First-principles data

According to r2SCAN meta-GGA, Cu2GeSSe2 [Cmc2_1] has a conventional cell volume of 489.6 Å³ and a number of formula units Z of 4.